DFT results

[r²SCAN + spin-orbit coupling] LiPbYCl6 (P-31c): VB spin splitting = 0.00 meV, valence-band spin-splitting coefficient α = 0.00 eV Å, CB spin splitting = 0.00 meV, SOC-induced spin-splitting parameter α (conduction band) = 0.00 eV Å
[r²SCAN+rVV10] Ba2CuSb2 (C2/m): shear modulus = 25.7 GPa, Young modulus = 64.0 GPa, negative ratio of transverse to axial strain = 0.24, density ρ = 5.88 g/cm^3, bulk modulus of elasticity = 41.5 GPa, Ranganathan–Ostoja-Starzewski anisotropy index = 0.26
[r2SCAN] SrMg2Cu2Ge2 (R-3m): average Bader volume of Sr = 20.0 Å³, average Bader volume of Mg = 6.5 Å³, average Bader volume of Cu = 20.5 Å³, average Bader volume of Ge = 31.5 Å³
[r2SCAN] YTiNi (P4/nmm): ħΩ_p = 3.3 eV, root mean square electron velocity on the Fermi surface = 0.28 ×10⁶ m/s, Fermi-level density of states g(EF) summed over spin = 1.03 per eV per atom, dimensionless electron–phonon coupling (EPC) strength λ = 0.49, λtr = 0.50, phonon energy at which the cumulative transport electron-phonon coupling reaches half its total = 16 meV
[r2SCAN] WMoB2 (Pmc21): distance between nearest boron atoms = 1.83 Å, shortest W–B distance = 2.30 Å, shortest Mo–B distance = 2.31 Å
[r2SCAN] Tm2MgGe2 (P4/mbm): maximum ρλ over the transport axes = 44.3 ×10⁻¹⁶ Ω m²
[LDA] YAl3N4 (Cm), (10-1) surface: surface energy γ = 1.53 J m-2
[r²SCAN+U shifted to the HSE06 gap] Sr2EuFeO5 (Fmmm): static index of refraction (electronic only) = 2.11, ε_inf = 4.44, refractive index n (λ = 589 nm) = 2.47, long-wavelength birefringence = 0.129, birefringence at 589 nm = 0.478, photon energy hν at the 1 per micron onset of direct absorption = 2.20 eV